First-principles data

- Te2O5 (P21/c, No. 14): HSE06 hybrid DFT cell volume 409.9 Å³, number of formula units Z 4, volume per atom 14.64 Å³
- Tm3NiAl3Si2 (P-62m, No. 189): r2SCAN meta-GGA cell volume 162.1 Å³, number of formula units Z 1
- Sn2Ge2SeS2Te (P1, No. 1): DFT (PBEsol) cell volume 387.5 Å³, number of formula units Z 2, volume per atom 24.22 Å³
- LaCoSb3 (C2/m): DFT (PBEsol) cell volume (20 atoms) 485.5 Å³
- MnCr2Cl6 (P42/mmc, No. 131): r2SCAN+U cell volume (18 atoms) 532.8 Å³
- Ca3GeO (Imma): DFT-LDA cell volume 399.9 Å³, number of formula units Z 4, volume per atom 20.00 Å³
- RbB5C (P4/m, No. 83): r2SCAN+rVV10 cell volume 289.8 Å³, number of atoms in the cell 28
- Pt2Ga (Pmma, No. 51): r2SCAN meta-GGA cell volume 358.3 Å³, number of atoms in the cell 24, volume per atom 14.93 Å³
- SnHfO3 (R3m): DFT (PBEsol) cell volume (hexagonal axes, Z = 3) 213.1 Å³
- Ti3NbIr2 (P4mm): r2SCAN meta-GGA cell volume 93.90 Å³, number of atoms in the cell 6, volume per atom 15.65 Å³
- VMnC (I-4m2, No. 119): DFT (PBEsol) cell volume 118.8 Å³, number of formula units Z 4
- AgPbCl3 (R3c, No. 161): r2SCAN+rVV10 cell volume (hexagonal axes, Z = 6) 812.4 Å³, volume per atom 27.08 Å³
- KMgBiBr6 (P312, No. 149): HSE06 hybrid DFT cell volume (Z = 1) 327.4 Å³, volume per atom 36.38 Å³
- Zn2SbMn3O8 (R-3m, No. 166): r2SCAN meta-GGA (remark: not the ground state) cell volume (hexagonal axes, Z = 3) 485.8 Å³
- AlB2-type UB2: DFT (PBEsol) cell volume (Z = 1) 32.19 Å³
- Sr4Cu3Mn2O4S4 (Ibam, No. 72): r2SCAN meta-GGA cell volume 1097 Å³, number of atoms in the cell 68
- CdHgS2 (Pmn21, No. 31): DFT (PBEsol) cell volume 200.2 Å³, number of formula units Z 2
- NaBC6H3F5 (P21): r2SCAN+rVV10 cell volume (Z = 2) 346.2 Å³
- MgY3N (Pm-3m, No. 221): OFR2 cell volume (5 atoms) 113.4 Å³
- Rh2CrGa (Fm-3m): r2SCAN meta-GGA cell volume 217.9 Å³, number of atoms in the cell 16
- Pd: r2SCAN meta-GGA cell volume (4 atoms) 59.71 Å³
- Sr3In2Ga9 (Immm, No. 71): r2SCAN meta-GGA cell volume 631.1 Å³, number of formula units Z 2
- MoPt2 (Immm, No. 71): PET-MAD-S 1.6 (machine-learned potential) cell volume 90.86 Å³, number of formula units Z 2
- HfNiGe2 (Pmn21, No. 31): DFT (PBEsol) cell volume 125.1 Å³, number of formula units Z 2, volume per atom 15.64 Å³